DFT results

Within HSE06 with spin–orbit coupling, the SiGe (84.375% Ge)/SiGe (71.875% Ge) heterojunction on a (110) Si0.28125Ge0.71875 substrate is found to have an electron barrier from the first layer into the second of -0.061 eV, a hole barrier from the first layer into the second of 0.134 eV, a computed first layer's gap of 0.875 eV and a computed second layer's gap of 0.948 eV.
Cd2Zn2TeS3 (space group C2) was studied in r2SCAN+rVV10, where its volume equals 24.0 Å³ per atom.
the platinum rhodium fluoride PtRhF6 (space group P-1) was studied in DFT (r2SCAN), where its bulk modulus equals 57 GPa.
the calcium nickel indium phosphide Ca2Ni7InP3 (space group I-4m2) was studied in DFT (r2SCAN), where its states at the Fermi level per eV per atom of its element (Ca 3d) equals 0.18, its states at the Fermi level per eV per atom of its element (Ni 3d) equals 0.66, its states at the Fermi level per eV per atom of its element (In 5s) equals 0.030, its states at the Fermi level per eV per atom of its element (In 5p) equals 0.25 and its states at the Fermi level per eV per atom of its element (P 3p) equals 0.37.
Within r2SCAN, with independent particles, Ni5O6 (space group C2/m) (gap: own, wavelength: 365, period: 100, width: 30, height: 150) is found to have a film's refractive index n at 365 nm of 2.29 and a film's extinction coefficient k at 365 nm of 1.69.
Within DFT (r2SCAN), intermetallic VWCr2 (space group P4/nmm) is found to have a formation energy of -0.01 eV per atom.
Within hybrid DFT (HSE06), Li3AgCu2P2S8 (space group C2) is found to have a computed band gap of 3.11 eV.
Within r2SCAN+rVV10 with HSE06 band edges, a Cr substitutional on Li in Li2In2SiSe6 (space group Cc) (Wyckoff site 4a, x = 0, y = 0.1, z = 0) is found to have an emission width at 300 K (hole capture at charge 0) of 0.28 eV.
Within hybrid DFT (HSE06), the chromium sulfide Cr19S30 (space group P-1) is found to have a computed band gap of 0.00 eV.
Within r2SCAN, against HSE06's band edges, a vanadium substitutional on Sn in magnesium beryllium tin phosphide MgBeSn2P4 (space group I-4) is found to have a defect's donor level, below the conduction-band bottom of 1.74 eV, a defect's acceptor level, above the valence-band top of 1.00 eV, a defect's deepest level, from the nearer band edge of 0.87 eV, a peak of the defect's emission of 0.83 eV and a defect's classical barrier to capture of 0.99 eV.
chalcopyrite AgGaS2 (+0.75% uniaxial deformation along [001]) was studied in DFT (r2SCAN), where its lattice constant a equals 5.739 Å, its lattice constant c equals 10.47 Å, its density equals 4.656 g/cm³, its mean distance to the nearest neighbour equals 2.355 Å, its shortest distance from Ag to its first shell of neighbours equals 2.554 Å and its longest distance from Ag to its first shell of neighbours equals 2.554 Å. Experimentally, unstrained AgGaS2 (I-42d) has a density of 4.7 g/cm³. Experimentally, unstrained AgGaS2 (chalcopyrite, I-42d) has a = 5.755, c = 10.28 Å (298 K).
Within DFT (PBEsol), intermetallic Hf2ZnIn (space group P4/mmm) is found to have a density of states within about 0.2 eV of the Fermi level of 0.770 states/eV per atom, a mean Fermi velocity of 3.502 10⁵ m/s, a shear modulus (Hill average) of 52.17 GPa, a Young's modulus (Hill average) of 135.7 GPa, an elastic constant C11 of 167.8 GPa and an elastic constant C12 of 86.21 GPa.
YbYSe3 (space group Cmcm) was studied in r2SCAN+rVV10, where its field gradient Vzz (Y) equals -5.40 ×10²¹ V/m² and its field gradient's asymmetry (Y) equals 0.98.
Within DFT (r2SCAN), the sodium zinc phosphide NaZn4P3 (space group R-3m) is found to have a bulk modulus of 58 GPa.
intermetallic LiCa2Pd3 (space group R-3m) was studied in DFT (r2SCAN), where its colour CIELAB (L*) equals 76, its colour CIELAB (a*) equals -1, its colour CIELAB (b*) equals 0.00 and its colour CIELAB (C*) equals 1.
V6SiC3 (space group P21/m) was studied in DFT (r2SCAN), where its elastic constant (C46) equals -14.7 GPa.
Within r2SCAN+rVV10, Ca2MgSbAs (space group Cmc21) (at 600 K) is found to have a median free path (heat carriers) of 15 nm, a median speed (heat carriers) of 2.3 km/s and a median lifetime (heat carriers) of 5.6 ps.
EuCdGeSe4 (space group Ama2) was studied in hybrid DFT (HSE06) (remark: in its own antiferromagnetic order), where its magnetic moment equals 0.00 μB per atom.
W3Te2S4 (space group P1) was studied in r2SCAN+rVV10, where its hole mass (harmonic mean over directions) equals 0.926 m_e, its highest zone-centre vibration of the computed cell equals 405.1 cm⁻¹ and its energy of mixing from WS2 and WTe2 in the R3m structure equals 14.29 meV/atom.
Lu4N2S3 (space group C2/m) was studied in DFT (r2SCAN), where its electrons per atom (filled shells, S 3p) equals 4.7 and its band centre from the valence band top (filled shells, S 3p) equals -2.93 eV.
Ga2AlAsSe3 (space group Cm) was studied in SCAN+rVV10 (remark: doubtful: it includes the strain energy of another functional's geometry), where its formation energy equals -0.64 eV per atom.
Within DFT (r2SCAN), intermetallic Y4PdPtAl2 (space group Pmm2) (SL with (m, n) = (1, 1)) is found to have a formation energy of -0.80 eV per atom.
Cs2ZnCl2Br2 (space group I4/mmm) (lattice fixed to that of Cs2CdCl2Br2) was studied in WC, where its computed smallest direct gap equals 3.063 eV.
an intermetallic MnCoPtGa(110) slab (space group F-43m) (4.2 Å thick) was studied in DFT (PBEsol), where its mean distance to the nearest neighbour equals 2.492 Å, its distance between the film's outermost nuclei equals 2.408 Å and its shortest distance between two atoms equals 2.453 Å.
Within DFT (r2SCAN), the hafnium cobalt nickel silicide HfCoNiSi2 (space group I-4m2) is found to have a volume of 13.3 Å³ per atom.
Within DFT (r2SCAN), intermetallic La4Pt5Au2 (space group P2/m) is found to have a mean interband ε2 from 800 to 2500 nm of 30.
the yttrium indium phosphide Y2InP (space group C2/m) was studied in DFT (PBEsol), where its density of states within about 0.4 eV of the Fermi level equals 0.514 states/eV per atom.
Cs2Gd6N2Te7 (space group C2/m) (at 300 K) was studied in r2SCAN+rVV10, where its lattice thermal conductivity (a) equals 0.56 W/(m K), its lattice thermal conductivity (b) equals 1.9 W/(m K) and its lattice thermal conductivity (c) equals 0.63 W/(m K).
Hole-type charge carriers in AgCu2PS4 (space group Pmn2_1) was studied in r2SCAN with spin–orbit coupling, where its Seebeck coefficient at 300 K (doping 1e+18 per cm³) equals 472 μV/K, its Seebeck coefficient at 300 K (doping 1e+19 per cm³) equals 278 μV/K, its Seebeck coefficient at 300 K (doping 1e+20 per cm³) equals 115 μV/K and its Seebeck coefficient at 300 K (doping 1e+21 per cm³) equals 61 μV/K.
BaCu2As2 (space group I4/mmm) was studied in DFT (r2SCAN), where its shear modulus equals 29.3 GPa, its Young's modulus equals 76.0 GPa, its Poisson ratio equals 0.30, its density equals 6.61 g/cm³ and its hydrostatic bulk modulus equals 60.3 GPa.
Within DFT (r2SCAN), intermetallic CaNi6Al12 (space group R-3m) is found to have a mean Bader charge (Ca) of 1.39 e, a mean Bader charge (Ni) of -3.04 e and a mean Bader charge (Al) of 1.40 e.
HfN(100) on ZrIr3(100) was studied in r2SCAN+rVV10, where its shortest distance across equals 2.32 Å and its contact potential equals -2.29 eV.